We ran SCAN on Ag3Sn in P63/mmc (remark: doubtful: it includes the strain energy of another functional's geometry) and found that its energy relative to the Pmmn phase is 7.78 meV atom⁻¹.